compound; functional; remark; barrier height ΦBn [eV]; barrier height ΦBp [eV]
ScH2 on GaN(10-10); r²SCAN with HSE06 band edges; this method failed its lab check; 1.01; 2.14
C49-TiSi2 deposited on Si(111), with In segregation; r²SCAN with HSE06 band edges; this method failed its lab check; 0.51; 0.61